compound & symmetry & functional & energy of formation [eV/atom] \\
\hline
Ba3Gd2O9Sc2 & R3 & GGA-PBE & -3.14 \\